DFT results

According to r2SCAN+rVV10, C$_{8}$H$_{14}$NO$_{7}$V (space group P-1, No. 2) has a density-of-states mass of conduction electrons of 30 m_0, a N$_{c}$ at 300 K of 4.1e+21 cm^-3, an energy separation between the two lowest conduction bands of 0.01 eV, an effective mass of a hole (m*$_{h}$) of 42 m_0, a hole density-of-states effective mass of 15 m_0 and an effective valence band density of states (300 K) of 1.5e+21 cm^-3.
At the r2SCAN+rVV10 level, TiOS (space group P2$_{1}$/m, No. 11) shows an avg. Bader vol. (Ti) of 7.9 Å³, an avg. Bader vol. (O) of 13.8 Å³ and an avg. Bader vol. (S) of 27.6 Å³.
At the DFT (r2SCAN) level, BaSrAgSn (space group F-43m, No. 216) shows a DOS at E$_{F}$ with SOC of 0.68 per eV per atom.
According to DFT (r2SCAN), InGa$_{2}$N$_{3}$ (space group Cc, No. 9) (at 600 kelvin) has a grain-interior phonon thermal conductivity parallel to a at 100 nm grain size of 14 W/(m·K), a lattice thermal conductivity κ$_{L}$ of an individual 100 nm crystallite along the b axis of 12 W/(m·K) and a κ$_{L}$ along c in a single 100 nm grain of 15 W/(m·K).
According to r2SCAN+rVV10, Ag$_{2}$PbCuBr$_{6}$ (space group P1, No. 1) has a heat of formation of -0.56 eV atom⁻¹.
At the DFT (r2SCAN) level, La$_{2}$Rh$_{4}$Zn$_{3}$ (space group Cmce, No. 64) shows a plasma energy ħω_p of 2.33 eV, a Fermi velocity v$_{F}$ (rms) of 3.01 ×10⁵ m/s, a product of resistivity and mean free path of 29.6 ×10⁻¹⁶ Ω m², a ħω_p,min of 2.11 eV, a ħω_p (max) of 2.47 eV and a ρλ product along the best axis of 27.0 ×10⁻¹⁶ Ω m².
According to DFT (r2SCAN), Sc$_{2}$NiPd (space group P4/mmm, No. 123) has an interband part of Im ε(ω) at a photon energy of 3 eV of 7.9 and an interband part of Im ε(ω) at a photon energy of 5 eV of 12.
At the DFT (r2SCAN) level, EuPdTeO$_{6}$ (space group P312, No. 149) shows a Eu spin moment magnitude (with SOC) of 6.26 μB, a Pd spin moment magnitude (with SOC) of 0.35 μB and a net spin moment with SOC of 6.98 μB per formula unit.
According to DFT (r2SCAN), NaZr$_{3}$N$_{3}$H (space group Pm-3m, No. 221) has a mass per unit volume of 5.92 g/cc, an E$_{coh}$ per atom of 5.33 eV atom⁻¹ and a total DOS at the Fermi energy of 0.388 per eV per atom.
At the r2SCAN+rVV10 level, Au$_{3}$In$_{20}$CrSe$_{32}$ (space group Fmm2, No. 42) shows a volume per atom of 28.1 Å³/atom.
At the hybrid DFT (HSE06) level, NiIn$_{2}$Se$_{4}$ (space group P1, No. 1) shows a theoretical E$_{g}$^dir of 1.82 eV.
According to DFT (r2SCAN), the interface between Lu$_{5}$Si$_{3}$ and Ge (100) has a specific interfacial energy of 0.131 J/m2.
According to GW (G0W0@r2SCAN), pyrochlore Lu2Ge2O7 (space group Fd-3m) has a theoretical E$_{g}$^dir of 6.20 eV, a Z$_{VBM}$ of 0.79, a quasiparticle renormalization factor Z at the CBM of 0.84, a theoretical band-gap energy (incl. SOC) of 5.86 eV and a theoretical direct band gap with SOC of 6.00 eV.
At the r2SCAN+rVV10 level, TlAtBr$_{2}$ (space group R-3m, No. 166) shows a volume per atom of 45.1 Å³/atom.
At the r2SCAN+rVV10 with HSE06 band edges level, antisite antimony on the aluminum sublattice in InAl$_{3}$Sb$_{4}$ (space group P-43m, No. 215) (in the growth limit that most favours this defect) shows a defect formation energy at mid-gap of 1.52 eV.
At the DFT (r2SCAN) level, La$_{5}$CuIn$_{4}$ (space group P4/mmm, No. 123) shows a magnetisation μ$_{0M}$ of 0.012 T and a spin polarization at the Fermi level of 5 %.